Calculated properties

1. YAgOS in P3m1: SevenNet-l3i5 (machine-learned potential) unit-cell volume 90.59 Å³, number of atoms in the cell 4